{"compound": "Y3Ni7As4", "space_group": "C2/m", "method": "DFT (r2SCAN)", "energy above the hull (EAH) [meV per atom]": 79, "atomisation energy per atom [eV/atom]": 4.80, "DOS at the Fermi level [per eV per atom]": 0.61, "band-structure Sommerfeld coefficient γ_band [mJ/(mol K²)]": 20.3, "crystallographic density Dx [g cm⁻³]": 7.69}
{"compound": "Nb4VB6", "space_group": "Cmmm", "method": "DFT (r2SCAN)", "energy above the hull (EAH) [meV per atom]": 56, "atomisation energy per atom [eV/atom]": 6.94, "DOS at the Fermi level [per eV per atom]": 0.32, "band-structure Sommerfeld coefficient γ_band [mJ/(mol K²)]": 8.5, "crystallographic density Dx [g cm⁻³]": 7.03}
{"compound": "Y3ScIr4", "space_group": "P4/mmm", "method": "DFT (r2SCAN)", "energy above the hull (EAH) [meV per atom]": 20, "atomisation energy per atom [eV/atom]": 6.52, "DOS at the Fermi level [per eV per atom]": 0.28, "band-structure Sommerfeld coefficient γ_band [mJ/(mol K²)]": 5.36, "crystallographic density Dx [g cm⁻³]": 11.78, "formation enthalpy with spin-orbit coupling [eV/atom]": -0.882}
{"compound": "CuGeTe4", "space_group": "C2/m", "method": "r2SCAN+rVV10", "energy above the hull (EAH) [meV per atom]": 98, "atomisation energy per atom [eV/atom]": 3.00, "DOS at the Fermi level [per eV per atom]": 0.55, "band-structure Sommerfeld coefficient γ_band [mJ/(mol K²)]": 7.74, "crystallographic density Dx [g cm⁻³]": 7.12, "formation enthalpy with spin-orbit coupling [eV/atom]": 0.029}
{"compound": "ZrRhIrSn", "space_group": "F-43m", "method": "DFT (r2SCAN)", "energy above the hull (EAH) [meV per atom]": 106, "atomisation energy per atom [eV/atom]": 6.08, "DOS at the Fermi level [per eV per atom]": 0.32, "band-structure Sommerfeld coefficient γ_band [mJ/(mol K²)]": 3.00, "crystallographic density Dx [g cm⁻³]": 12.17, "formation enthalpy with spin-orbit coupling [eV/atom]": -0.684}
{"compound": "Ni3AuZn2", "space_group": "P4/mmm", "method": "DFT (r2SCAN)", "energy above the hull (EAH) [meV per atom]": 49, "atomisation energy per atom [eV/atom]": 3.51, "DOS at the Fermi level [per eV per atom]": 0.40, "band-structure Sommerfeld coefficient γ_band [mJ/(mol K²)]": 5.64, "crystallographic density Dx [g cm⁻³]": 11.3, "formation enthalpy with spin-orbit coupling [eV/atom]": -0.133}
{"compound": "RhPd14Sn", "space_group": "Amm2", "method": "DFT (r2SCAN)", "energy above the hull (EAH) [meV per atom]": 43, "atomisation energy per atom [eV/atom]": 4.23, "DOS at the Fermi level [per eV per atom]": 1.19, "band-structure Sommerfeld coefficient γ_band [mJ/(mol K²)]": 44.8, "crystallographic density Dx [g cm⁻³]": 11.71, "formation enthalpy with spin-orbit coupling [eV/atom]": -0.093}
{"compound": "NdIr2Ge2", "space_group": "P4/nmm", "method": "DFT (r2SCAN)", "remark": "4f levels left out", "energy above the hull (EAH) [meV per atom]": 0.0, "DOS at the Fermi level [per eV per atom]": 0.49, "band-structure Sommerfeld coefficient γ_band [mJ/(mol K²)]": 5.80, "crystallographic density Dx [g cm⁻³]": 12.25, "formation enthalpy with spin-orbit coupling [eV/atom]": -0.850}
{"compound": "La4Pt3Cu", "space_group": "Pmm2", "method": "DFT (r2SCAN)", "energy above the hull (EAH) [meV per atom]": 8, "atomisation energy per atom [eV/atom]": 5.58, "DOS at the Fermi level [per eV per atom]": 0.81, "band-structure Sommerfeld coefficient γ_band [mJ/(mol K²)]": 15.28, "crystallographic density Dx [g cm⁻³]": 9.87, "formation enthalpy with spin-orbit coupling [eV/atom]": -0.975}
{"compound": "La6P5Se", "space_group": "C2/m", "method": "r2SCAN+rVV10", "energy above the hull (EAH) [meV per atom]": 0.0, "atomisation energy per atom [eV/atom]": 5.76, "DOS at the Fermi level [per eV per atom]": 0.20, "band-structure Sommerfeld coefficient γ_band [mJ/(mol K²)]": 5.8, "crystallographic density Dx [g cm⁻³]": 5.33}
{"compound": "MgTiAgAu", "space_group": "F-43m", "method": "DFT (r2SCAN)", "energy above the hull (EAH) [meV per atom]": 91, "atomisation energy per atom [eV/atom]": 3.46, "DOS at the Fermi level [per eV per atom]": 0.56, "band-structure Sommerfeld coefficient γ_band [mJ/(mol K²)]": 5.28, "crystallographic density Dx [g cm⁻³]": 9.13, "formation enthalpy with spin-orbit coupling [eV/atom]": -0.305}
{"compound": "La2YCu2Ga2", "space_group": "R-3m", "method": "DFT (r2SCAN)", "energy above the hull (EAH) [meV per atom]": 44, "atomisation energy per atom [eV/atom]": 4.09, "DOS at the Fermi level [per eV per atom]": 0.58, "band-structure Sommerfeld coefficient γ_band [mJ/(mol K²)]": 9.59, "crystallographic density Dx [g cm⁻³]": 6.88}
{"compound": "CaMg3Cu", "space_group": "Cmmm", "method": "DFT (r2SCAN)", "energy above the hull (EAH) [meV per atom]": 28, "atomisation energy per atom [eV/atom]": 2.32, "DOS at the Fermi level [per eV per atom]": 0.45, "band-structure Sommerfeld coefficient γ_band [mJ/(mol K²)]": 5.30, "crystallographic density Dx [g cm⁻³]": 2.55}
{"compound": "NbPt9Ga2", "space_group": "P4/mmm", "method": "DFT (r2SCAN)", "energy above the hull (EAH) [meV per atom]": 0.0, "atomisation energy per atom [eV/atom]": 5.84, "DOS at the Fermi level [per eV per atom]": 0.41, "band-structure Sommerfeld coefficient γ_band [mJ/(mol K²)]": 11.6, "crystallographic density Dx [g cm⁻³]": 18.09, "formation enthalpy with spin-orbit coupling [eV/atom]": -0.544}
{"compound": "La5Si2Sb", "space_group": "I4/mcm", "method": "DFT (r2SCAN)", "energy above the hull (EAH) [meV per atom]": 15, "atomisation energy per atom [eV/atom]": 4.79, "DOS at the Fermi level [per eV per atom]": 0.66, "band-structure Sommerfeld coefficient γ_band [mJ/(mol K²)]": 12.56, "crystallographic density Dx [g cm⁻³]": 5.99, "formation enthalpy with spin-orbit coupling [eV/atom]": -0.851}
{"compound": "Mg5Rh2Zn5", "space_group": "C2/m", "method": "DFT (r2SCAN)", "energy above the hull (EAH) [meV per atom]": 111, "atomisation energy per atom [eV/atom]": 2.50, "DOS at the Fermi level [per eV per atom]": 0.40, "band-structure Sommerfeld coefficient γ_band [mJ/(mol K²)]": 11.3, "crystallographic density Dx [g cm⁻³]": 5.43}
{"compound": "BaSb2As", "space_group": "C2/m", "method": "r2SCAN+rVV10", "energy above the hull (EAH) [meV per atom]": 47, "atomisation energy per atom [eV/atom]": 3.40, "DOS at the Fermi level [per eV per atom]": 0.14, "band-structure Sommerfeld coefficient γ_band [mJ/(mol K²)]": 1.32, "crystallographic density Dx [g cm⁻³]": 5.80, "formation enthalpy with spin-orbit coupling [eV/atom]": -0.684}
{"compound": "MoMn3B4", "space_group": "Pm", "method": "DFT (r2SCAN)", "energy above the hull (EAH) [meV per atom]": 24, "atomisation energy per atom [eV/atom]": 5.47, "DOS at the Fermi level [per eV per atom]": 0.24, "band-structure Sommerfeld coefficient γ_band [mJ/(mol K²)]": 4.56, "crystallographic density Dx [g cm⁻³]": 6.97}
{"compound": "Au4In", "space_group": "P21/c", "method": "DFT (r2SCAN)", "energy above the hull (EAH) [meV per atom]": 51, "atomisation energy per atom [eV/atom]": 3.28, "DOS at the Fermi level [per eV per atom]": 0.27, "band-structure Sommerfeld coefficient γ_band [mJ/(mol K²)]": 3.20, "crystallographic density Dx [g cm⁻³]": 14.8, "formation enthalpy with spin-orbit coupling [eV/atom]": -0.065}
{"compound": "La3Mn2N6", "space_group": "I4/mmm", "method": "DFT (r2SCAN)", "energy above the hull (EAH) [meV per atom]": 36, "atomisation energy per atom [eV/atom]": 5.39, "DOS at the Fermi level [per eV per atom]": 0.35, "band-structure Sommerfeld coefficient γ_band [mJ/(mol K²)]": 9.0, "crystallographic density Dx [g cm⁻³]": 6.75}
{"compound": "Mg5Ag", "space_group": "Cm", "method": "DFT (r2SCAN)", "energy above the hull (EAH) [meV per atom]": 39, "atomisation energy per atom [eV/atom]": 1.96, "DOS at the Fermi level [per eV per atom]": 0.30, "band-structure Sommerfeld coefficient γ_band [mJ/(mol K²)]": 4.20, "crystallographic density Dx [g cm⁻³]": 3.04}
{"compound": "Co2Ni4Pt3", "space_group": "C2/m", "method": "DFT (r2SCAN)", "energy above the hull (EAH) [meV per atom]": 10, "atomisation energy per atom [eV/atom]": 5.12, "DOS at the Fermi level [per eV per atom]": 0.80, "band-structure Sommerfeld coefficient γ_band [mJ/(mol K²)]": 16.92, "crystallographic density Dx [g cm⁻³]": 14, "formation enthalpy with spin-orbit coupling [eV/atom]": -0.101}
{"compound": "Dy2Re3Si5", "space_group": "P4/mnc", "method": "DFT (r2SCAN)", "remark": "4f levels left out", "energy above the hull (EAH) [meV per atom]": 0.0, "DOS at the Fermi level [per eV per atom]": 0.36, "band-structure Sommerfeld coefficient γ_band [mJ/(mol K²)]": 8.6, "crystallographic density Dx [g cm⁻³]": 10.33, "formation enthalpy with spin-orbit coupling [eV/atom]": -0.624}
{"compound": "BiFeIrO6", "space_group": "P-31c", "method": "r2SCAN+U", "energy above the hull (EAH) [meV per atom]": 122, "DOS at the Fermi level [per eV per atom]": 0.25, "band-structure Sommerfeld coefficient γ_band [mJ/(mol K²)]": 5.40, "crystallographic density Dx [g cm⁻³]": 8.78, "formation enthalpy with spin-orbit coupling [eV/atom]": -1.068}
{"compound": "Zr4PdAu", "space_group": "Cmmm", "method": "DFT (r2SCAN)", "energy above the hull (EAH) [meV per atom]": 10, "atomisation energy per atom [eV/atom]": 5.51, "DOS at the Fermi level [per eV per atom]": 0.53, "band-structure Sommerfeld coefficient γ_band [mJ/(mol K²)]": 7.44, "crystallographic density Dx [g cm⁻³]": 8.97, "formation enthalpy with spin-orbit coupling [eV/atom]": -0.477}
{"compound": "Ta2CrB6", "space_group": "P6/mmm", "method": "DFT (r2SCAN)", "energy above the hull (EAH) [meV per atom]": 35, "atomisation energy per atom [eV/atom]": 6.88, "DOS at the Fermi level [per eV per atom]": 0.20, "band-structure Sommerfeld coefficient γ_band [mJ/(mol K²)]": 4.23, "crystallographic density Dx [g cm⁻³]": 10.09, "formation enthalpy with spin-orbit coupling [eV/atom]": -0.597}
{"compound": "Y2SnAs", "space_group": "Cmcm", "method": "r2SCAN+rVV10", "energy above the hull (EAH) [meV per atom]": 32, "atomisation energy per atom [eV/atom]": 5.13, "DOS at the Fermi level [per eV per atom]": 0.35, "band-structure Sommerfeld coefficient γ_band [mJ/(mol K²)]": 3.32, "crystallographic density Dx [g cm⁻³]": 5.93, "formation enthalpy with spin-orbit coupling [eV/atom]": -1.330}
{"compound": "Ca2Sc4As3O2", "space_group": "I4/mmm", "method": "DFT (r2SCAN)", "energy above the hull (EAH) [meV per atom]": 21, "atomisation energy per atom [eV/atom]": 5.22, "DOS at the Fermi level [per eV per atom]": 0.39, "band-structure Sommerfeld coefficient γ_band [mJ/(mol K²)]": 10.0, "crystallographic density Dx [g cm⁻³]": 4.15}
{"compound": "Y12Ni5In", "space_group": "Immm", "method": "DFT (r2SCAN)", "energy above the hull (EAH) [meV per atom]": 0.0, "atomisation energy per atom [eV/atom]": 4.49, "DOS at the Fermi level [per eV per atom]": 0.95, "band-structure Sommerfeld coefficient γ_band [mJ/(mol K²)]": 40.1, "crystallographic density Dx [g cm⁻³]": 5.47}
{"compound": "Sc3ZrCo", "space_group": "C2/m", "method": "DFT (r2SCAN)", "energy above the hull (EAH) [meV per atom]": 103, "atomisation energy per atom [eV/atom]": 4.54, "DOS at the Fermi level [per eV per atom]": 1.00, "band-structure Sommerfeld coefficient γ_band [mJ/(mol K²)]": 11.75, "crystallographic density Dx [g cm⁻³]": 4.31}
{"compound": "EuZn2As2", "space_group": "P-3m1", "method": "DFT (r2SCAN)", "energy above the hull (EAH) [meV per atom]": 0.0, "atomisation energy per atom [eV/atom]": 3.00, "DOS at the Fermi level [per eV per atom]": 0.09, "band-structure Sommerfeld coefficient γ_band [mJ/(mol K²)]": 1.10, "crystallographic density Dx [g cm⁻³]": 6.64}
{"compound": "NiCuZnGa", "space_group": "F-43m", "method": "DFT (r2SCAN)", "energy above the hull (EAH) [meV per atom]": 55, "atomisation energy per atom [eV/atom]": 3.43, "DOS at the Fermi level [per eV per atom]": 0.32, "band-structure Sommerfeld coefficient γ_band [mJ/(mol K²)]": 3.04, "crystallographic density Dx [g cm⁻³]": 8.76}